DFT results

monoclinic ordered Si₀.₂₅Ge₀.₇₅N (space group Pm) by r2SCAN+D3(BJ) => CBM effective mass 0.45 m₀